L12 FePd3 (Pm-3m), Cu substituting for Pd, 1 in 24 | PBEsol | lattice constant a 3.818 Å | mean distance from the doped site to its 12 nearest neighbours 2.672 Å | change in volume per atom -0.651 %